{"compound": "Ru2Si", "space_group": "Fm-3m, cubic", "method": "DFT-HSE06", "conventional cell volume [Å³]": 171.4, "number of formula units Z": 4}
{"compound": "K2CaH3F", "space_group": "Immm, orthorhombic", "method": "DFT-PBEsol", "cell volume V [Å³]": 265.5, "number of atoms in the cell": 14}
{"compound": "GaSBr", "space_group": "Amm2, orthorhombic", "method": "rev-vdW-DF2", "unit cell volume [Å³]": 169.6, "number of atoms in the cell": 6}
{"compound": "Sn4Ge3C", "space_group": "P-43m, cubic", "method": "DFT-PBE", "volume of the conventional unit cell [Å³]": 208.0, "number of atoms in the cell": 8}
{"compound": "KRh2P2", "space_group": "I4/mmm, tetragonal", "method": "DFT-r2SCAN", "unit cell volume (10 atoms) [Å³]": 200.1}
{"compound": "WRu2Ir", "space_group": "Amm2, orthorhombic", "method": "DFT-r2SCAN", "cell volume [Å³]": 226.4, "number of atoms in the cell": 16}
{"compound": "Rb2LiTlF6", "space_group": "Fm-3m", "method": "PBE0", "unit cell volume (Z = 4) [Å³]": 628.8}
{"compound": "AlTaO4", "space_group": "I-4m2, tetragonal", "method": "MACE-MPA-0+D3(BJ) (machine-learned potential)", "volume of the unit cell [Å³]": 139.3, "number of formula units Z": 2}
{"compound": "Ti2Ag", "space_group": "I4/mmm, tetragonal", "method": "EAM (force field)", "cell volume [Å³]": 107.4, "number of formula units Z": 2}
{"compound": "scheelite-type SrMoO4", "space_group": "I41/a", "method": "r2SCAN+rVV10", "unit cell volume (Z = 4) [Å³]": 344.9}
{"compound": "CsUAuS3", "space_group": "Cmcm, orthorhombic", "method": "DFT-PBEsol", "cell volume V [Å³]": 624.2, "number of atoms in the cell": 24}
{"compound": "α-quartz SiO2", "method": "DFT-r2SCAN", "volume of the conventional unit cell (Z = 3) [Å³]": 113.8, "volume per atom [Å³]": 12.65}
{"compound": "WV2C3", "space_group": "Cm, monoclinic", "method": "r2SCAN+SOC", "unit cell volume [Å³]": 115.7, "number of atoms in the cell": 12}
{"compound": "USn", "space_group": "Pm-3m, cubic", "method": "DFT-PBEsol", "unit cell volume (Z = 1) [Å³]": 49.85, "volume per atom [Å³]": 24.92}
{"compound": "PtAuO2", "space_group": "P2/m, monoclinic", "method": "DFT-PBEsol", "conventional cell volume (8 atoms) [Å³]": 111.8, "volume per atom [Å³]": 13.97}
{"compound": "CdHgS2", "space_group": "Pca21, orthorhombic", "method": "DFT-r2SCAN", "volume of the unit cell [Å³]": 413.1, "number of formula units Z": 4}
{"compound": "FeAlO3", "space_group": "C2/m", "method": "r2SCAN+U", "volume of the unit cell [Å³]": 202.0, "number of formula units Z": 4}
{"compound": "cubic TiAl3", "method": "EAM (force field)", "cell volume (Z = 1) [Å³]": 66.45, "volume per atom [Å³]": 16.61}
{"compound": "HfZr3Si2Ge2", "space_group": "Pm, monoclinic", "method": "DFT-PBE", "unit-cell volume [Å³]": 145.7, "number of atoms in the cell": 8, "volume per atom [Å³]": 18.21}
{"compound": "Hf3ZrNb4N8", "space_group": "P-6m2", "method": "DFT-r2SCAN", "volume of the conventional unit cell [Å³]": 178.5, "number of formula units Z": 1}
{"compound": "La2MgIn9", "space_group": "P-3m1, trigonal", "method": "PET-OMat-S (machine-learned potential)", "cell volume (Z = 1) [Å³]": 323.1}
{"compound": "ZnAl2SiN4", "space_group": "I-4, tetragonal", "method": "DFT-r2SCAN", "unit cell volume (Z = 2) [Å³]": 164.8, "volume per atom [Å³]": 10.30}
{"compound": "TaPbS2", "space_group": "P63/mmc, hexagonal", "method": "PET-OMAD-S (machine-learned potential)", "volume of the unit cell (Z = 2) [Å³]": 170.1}
{"compound": "In2AlN3", "space_group": "I4/mmm", "method": "MACE-MPA-0 (machine-learned potential)", "volume of the conventional unit cell (12 atoms) [Å³]": 139.8, "volume per atom [Å³]": 11.65}